orthorhombic Cu5Ge (space group Cmmm) was studied in vdW-DF2, where its volume of the conventional unit cell equals 168.8 Å³, its number of formula units Z equals 2 and its volume per atom equals 14.07 Å³.
Zr5O2N5 (space group C2/m) was studied in r2SCAN, where its volume of the conventional unit cell (24 atoms) equals 287.3 Å³ and its volume per atom equals 11.97 Å³.
rhombohedral Zn3InAlS6 (space group R3) was studied in PET-OMat-S (machine-learned potential), where its volume of the conventional unit cell (hexagonal axes) equals 731.1 Å³ and its number of formula units Z equals 3.
Within PET-OMat-S (machine-learned potential), MnCo2Pd (space group P4mm) is found to have a volume of the conventional unit cell (Z = 1) of 51.25 Å³.
tetragonal CeCo2Ge2 (space group I4/mmm) was studied in r2SCAN, where its volume of the conventional unit cell (Z = 2) equals 165.4 Å³.
Within r2SCAN, MnAu5In (space group P4/mmm) is found to have a volume of the conventional unit cell of 133.8 Å³ and a number of atoms in the cell of 7.
tetragonal NbAgGe2 (space group P4/nmm) was studied in LDA, where its volume of the conventional unit cell (Z = 2) equals 127.6 Å³ and its volume per atom equals 15.95 Å³.
CsCl-type ScCo was studied in r2SCAN, where its volume of the conventional unit cell equals 30.90 Å³, its number of atoms in the cell equals 2 and its volume per atom equals 15.45 Å³.
Within r2SCAN, hexagonal HfZr2C2Te (space group P6_3/mmc) is found to have a volume of the conventional unit cell of 193.9 Å³, a number of atoms in the cell of 12 and a volume per atom of 16.16 Å³.
Ca4GeN4 (space group P21/c) was studied in r2SCAN, where its volume of the conventional unit cell equals 553.8 Å³ and its number of formula units Z equals 4.
trigonal AgAlTe2 (space group P3m1) was studied in HSE06, where its volume of the conventional unit cell (Z = 1) equals 107.6 Å³.
hexagonal Hf4ZnAlN2 (space group P-6m2) was studied in r2SCAN, where its volume of the conventional unit cell (8 atoms) equals 124.4 Å³.
monoclinic Lu2Zn2O5 (space group P2_1/c) was studied in r2SCAN, where its volume of the conventional unit cell (Z = 8) equals 918.7 Å³.
Within HSE06+D3, skutterudite PrRu4P12 is found to have a volume of the conventional unit cell of 499.8 Å³, a number of formula units Z of 2 and a volume per atom of 14.70 Å³.
Within PBE, TaAl (space group P4/mmm) is found to have a volume of the conventional unit cell of 33.63 Å³ and a number of atoms in the cell of 2.
Within PBEsol, monoclinic Fe3CuBi4Te4 (space group Pm) (remark: not the ground state) is found to have a volume of the conventional unit cell of 350.0 Å³ and a number of formula units Z of 1.
orthorhombic Rh3In2Ga (space group Cmmm) was studied in r2SCAN, where its volume of the conventional unit cell equals 372.2 Å³, its number of atoms in the cell equals 24 and its volume per atom equals 15.51 Å³.
Within PBEsol, tetragonal Pt2Si (space group I4/mmm) is found to have a volume of the conventional unit cell of 91.83 Å³ and a number of atoms in the cell of 6.
Ga2SnBi2 (space group I4/mmm) was studied in MACE-MPA-0 (machine-learned potential), where its volume of the conventional unit cell (Z = 2) equals 271.1 Å³.
Within MACE-MPA-0 (machine-learned potential), tetragonal LuScO3 (space group I4/mcm) is found to have a volume of the conventional unit cell of 245.4 Å³ and a number of atoms in the cell of 20.
rhombohedral HfTlB (space group R-3m) was studied in r2SCAN, where its volume of the conventional unit cell (hexagonal axes) equals 298.8 Å³ and its number of formula units Z equals 6.
Within PBEsol, orthorhombic Pb3CdS4 (space group Imma) is found to have a volume of the conventional unit cell of 780.2 Å³ and a number of atoms in the cell of 32.
Within PBEsol, Ag2PdSn (space group Pm) is found to have a volume of the conventional unit cell (8 atoms) of 138.3 Å³.
orthorhombic CdHg2Te3 (space group Cmc2_1) was studied in PET-OMAD-S (machine-learned potential), where its volume of the conventional unit cell equals 827.7 Å³, its number of atoms in the cell equals 24 and its volume per atom equals 34.49 Å³.